Simulation summary

Calculations on Pb3C2Ge in P3m1, trigonal with DFT-PBE yield a cell volume of 141.8 Å³ and a number of atoms in the cell of 6.

With DFT-HSE06, we obtain for Y2Cu2Te in P-6m2 a volume of the conventional unit cell (5 atoms) of 117.0 Å³ and a volume per atom of 23.41 Å³.

Calculations on NbTaNa2O6 in R3, rhombohedral with DFT-PBEsol yield a unit cell volume (hexagonal axes) of 385.6 Å³, a number of formula units Z of 3 and a volume per atom of 12.85 Å³.

Calculations on InGaO3 in R-3c, rhombohedral with DFT-PBE yield a unit-cell volume (hexagonal axes) of 336.2 Å³ and a number of atoms in the cell of 30.

Calculations on Ga2Th2Te in R-3m, rhombohedral with r²SCAN+rVV10 yield a unit cell volume (hexagonal axes, Z = 3) of 387.8 Å³.

Calculations on HfZrS3Te in P3m1, trigonal with vdW-DF2 yield a volume of the conventional unit cell of 163.9 Å³ and a number of atoms in the cell of 6.

Calculations on HfSSe in C2/c, monoclinic with r²SCAN+D3(BJ) yield a unit-cell volume (Z = 8) of 569.1 Å³.

With r²SCAN+U, we obtain for NiCu2O3 in Pmmn, orthorhombic a volume of the unit cell of 117.5 Å³ and a number of atoms in the cell of 12.